{"compound": "CsRbLi2Te2", "space_group": "P4mm", "method": "vdW-DF-cx", "cell volume V [Å³]": 200.8, "number of formula units Z": 1}